Simulation summary

formula; symmetry; theory; F_vib(50 K) [meV atom⁻¹]; F_vib(100 K) [meV atom⁻¹]; F_vib(200 K) [meV atom⁻¹]; F_vib(298 K) [meV atom⁻¹]; F_vib(600 K) [meV atom⁻¹]; F_vib(1000 K) [meV atom⁻¹]
C16H10CdN6S2; P-1; r2SCAN+rVV10; 185; 184; 177; 167; 114; 4